At the vdW-DF3-opt2 level, AuCl3 (space group P2_1/c) shows a cell volume (16 atoms) of 411.2 Å³ and a volume per atom of 25.70 Å³.

According to r2SCAN, WHfO4 (space group I-4m2) has a cell volume (12 atoms) of 159.0 Å³.

According to r2SCAN, LiNi2P2 (space group I4/mmm) has a cell volume (10 atoms) of 127.4 Å³ and a volume per atom of 12.74 Å³.

At the r2SCAN level, Y2SbTe (space group R-3m) shows a cell volume (hexagonal axes) of 356.6 Å³ and a number of atoms in the cell of 12.

At the r2SCAN level, BiAgBa3O6 (space group R-3c) shows a cell volume (hexagonal axes) of 1156 Å³, a number of atoms in the cell of 66 and a volume per atom of 17.52 Å³.

According to HSEsol, AgAl27Sn14Te14 (space group P1) has a cell volume of 1635 Å³ and a number of formula units Z of 1.

According to r2SCAN+U, PbCo(SeO3)2 (space group Pna21) has a cell volume (40 atoms) of 561.2 Å³.

At the PBEsol level, ZnCd6Te7 (space group R3m) shows a cell volume (hexagonal axes) of 1404 Å³ and a number of atoms in the cell of 42.